First-principles data

ScZr2Rh [I4/mmm] was studied in DFT-r2SCAN, where its field gradient Vzz (Sc) equals 0.42 ×10²¹ V/m², its field gradient's asymmetry (Sc) equals 0.00, its quadrupole coupling size (Sc) equals 2.26 MHz, its highest NQR line (Sc) equals 0.484 MHz, its field gradient Vzz (Rh) equals -1.28 ×10²¹ V/m² and its field gradient's asymmetry (Rh) equals 0.00.
Within r2SCAN+U, EuVSi<sub>2</sub>O<sub>7</sub> [No. 5] is found to have a field gradient Vzz (V) of -5.42 ×10²¹ V/m², a field gradient's asymmetry (V) of 0.39, a quadrupole coupling size (V) of 6.81 MHz, a highest NQR line (V) of 1.44 MHz, a field gradient Vzz (Si) of -2.85 ×10²¹ V/m² and a field gradient's asymmetry (Si) of 0.92.
Within DFT-r2SCAN, Ca<sub>2</sub>ZnSn [No. 11] is found to have a field gradient Vzz (Zn) of 9.67 ×10²¹ V/m², a field gradient's asymmetry (Zn) of 0.27, a quadrupole coupling size (Zn) of 28.5 MHz, a highest NQR line (Zn) of 8.44 MHz, a field gradient Vzz (Sn) of -2.06 ×10²¹ V/m² and a field gradient's asymmetry (Sn) of 0.75.
Zr<sub>3</sub>Mn<sub>2</sub>Ni [No. 123] was studied in DFT-r2SCAN, where its field gradient Vzz (Mn) equals -1.50 ×10²¹ V/m², its field gradient's asymmetry (Mn) equals 0.00, its quadrupole coupling size (Mn) equals 12.0 MHz, its highest NQR line (Mn) equals 3.60 MHz, its field gradient Vzz (Ni) equals -2.27 ×10²¹ V/m² and its field gradient's asymmetry (Ni) equals 0.00.
Within DFT-r2SCAN, HfZr<sub>3</sub>C<sub>3</sub>N [No. 160] is found to have a field gradient Vzz (Hf) of 0.81 ×10²¹ V/m², a field gradient's asymmetry (Hf) of 0.00, a quadrupole coupling size (Hf) of 66.4 MHz, a highest NQR line (Hf) of 14.2 MHz, a field gradient Vzz (N) of -0.85 ×10²¹ V/m² and a field gradient's asymmetry (N) of 0.00.
Within DFT-r2SCAN, Fe2Co3 [I4/mmm] is found to have a field gradient Vzz (Fe) of 0.35 ×10²¹ V/m² and a field gradient's asymmetry (Fe) of 0.00.
YMg<sub>3</sub>Ag<sub>2</sub> [No. 191] was studied in DFT-r2SCAN, where its field gradient Vzz (Y) equals 1.98 ×10²¹ V/m², its field gradient's asymmetry (Y) equals 0.00, its field gradient Vzz (Mg) equals 1.31 ×10²¹ V/m², its field gradient's asymmetry (Mg) equals 0.42, its quadrupole coupling size (Mg) equals 6.30 MHz and its highest NQR line (Mg) equals 1.83 MHz.
Within r2SCAN+rVV10, RbInAl<sub>2</sub>Br<sub>8</sub> [No. 148] is found to have a field gradient Vzz (Rb) of -1.99 ×10²¹ V/m², a field gradient's asymmetry (Rb) of 0.00, a quadrupole coupling size (Rb) of 6.43 MHz, a highest NQR line (Rb) of 3.21 MHz, a field gradient Vzz (In) of 0.131 ×10²¹ V/m² and a field gradient's asymmetry (In) of 0.00.
Li<sub>2</sub>MnSiO<sub>4</sub> [No. 7] was studied in r2SCAN+U, where its field gradient Vzz (Mn) equals -2.24 ×10²¹ V/m², its field gradient's asymmetry (Mn) equals 0.07, its quadrupole coupling size (Mn) equals 17.8 MHz, its highest NQR line (Mn) equals 5.35 MHz, its field gradient Vzz (Si) equals -0.37 ×10²¹ V/m² and its field gradient's asymmetry (Si) equals 0.70.
Within r2SCAN+rVV10, InPTe<sub>4</sub> [No. 112] is found to have a field gradient Vzz (Te) of 70.8 ×10²¹ V/m² and a field gradient's asymmetry (Te) of 0.60.
Within DFT-r2SCAN, BaPtGeSi<sub>2</sub> [No. 107] is found to have a field gradient Vzz (Ba) of 1.84 ×10²¹ V/m², a field gradient's asymmetry (Ba) of 0.00, a quadrupole coupling size (Ba) of 10.5 MHz, a highest NQR line (Ba) of 5.26 MHz, a field gradient Vzz (Ge) of -4.58 ×10²¹ V/m² and a field gradient's asymmetry (Ge) of 0.00.
Within DFT-r2SCAN, ordered Y<sub>3</sub>CTe<sub>1.5</sub>S<sub>0.5</sub> [No. 12] is found to have a field gradient Vzz (C) of 0.06 ×10²¹ V/m², a field gradient's asymmetry (C) of 0.85, a field gradient Vzz (S) of -0.53 ×10²¹ V/m², a field gradient's asymmetry (S) of 0.11, a quadrupole coupling size (S) of 0.886 MHz and a highest NQR line (S) of 0.444 MHz.